Computed values

Within DFT-r2SCAN, a neutral O interstitial in CsRbPdSe2 (Imm2) (35-atom cell) is found to have a largest shift of a host atom of 0.502 Å. A neutral vacancy on the Ag sublattice in Sc6CoAg2 (Amm2, #38) (27-atom simulation cell) was studied in DFT-r2SCAN, where its largest shift of a host atom equals 0.465 Å. Neutral Ar at an interstitial site in monoclinic Ba2CuSi2O7 (24-atom simulation cell) was studied in DFT-r2SCAN, where its largest shift of a host atom equals 0.899 Å.